Ba2Sr2P2O [I4/mmm, no. 139] by r2SCAN and r2SCAN+rVV10 => electronic part of the relative permittivity (εel) 6.88, ionic part of the relative permittivity 23.4, n 2.62, birefringence Δn 0.174, normal-incidence reflectance below the band gap 0.201, electronic dipole polarizability 31.1 Å³ per formula unit
silicon monophosphide [R-3m, no. 166] by HSE06 => electronic part of the relative permittivity (εel) 8.50, n 2.92, birefringence Δn 0.507, normal-incidence reflectance below the band gap 0.239, electronic dipole polarizability 6.98 Å³ per formula unit
NaCl-type strontium monoxide by r2SCAN => electronic part of the relative permittivity (εel) 3.52, ionic part of the relative permittivity 13.5, n 1.88, birefringence Δn 0.000, normal-incidence reflectance below the band gap 0.093, electronic dipole polarizability 3.74 Å³ per formula unit; vs experiment: electronic permittivity 3.31 (square of refractive index), refractive index 1.87 (average index)
AgAl5Se8 [P-42m] by HSE06 => electronic part of the relative permittivity (εel) 5.51, n 2.35, birefringence Δn 0.003, normal-incidence reflectance below the band gap 0.162, electronic dipole polarizability 49.1 Å³ per formula unit
stillwellite-type BaBAsO5 by HSE06 => electronic part of the relative permittivity (εel) 2.85, n 1.69, birefringence Δn 0.032, normal-incidence reflectance below the band gap 0.066, electronic dipole polarizability 10.0 Å³ per formula unit
corundum (aluminum(III) oxide) by r2SCAN => electronic part of the relative permittivity (εel) 3.06, lowest optical phonon frequency 306 cm^-1, highest zone-centre phonon wavenumber with the longitudinal-optical (LO) correction 906 cm^-1, inverse effective dielectric constant (1/ε∞ − 1/ε_0) 0.226; vs experiment: electronic permittivity 3.1 (single crystal, 300 K)
olivine-type MgMnGeO4 by r2SCAN+U and HSE06 => electronic part of the relative permittivity (εel) 3.21, ionic part of the relative permittivity 5.37, n 1.79, birefringence Δn 0.036, normal-incidence reflectance below the band gap 0.081, electronic dipole polarizability 8.25 Å³ per formula unit
Ca2ZnN2 [I4/mmm, no. 139] by HSE06 => electronic part of the relative permittivity (εel) 5.26, n 2.29, birefringence Δn 0.335, normal-incidence reflectance below the band gap 0.154, electronic dipole polarizability 11.2 Å³ per formula unit